Calculated properties

- KRb₃Li₄Te₄ (Pmm2): r2SCAN+rVV10+SOC (remark: doubtful: it includes the strain energy of another functional's geometry) relative energy E_rel (reference: I4mm ordering) -0.288 meV/atom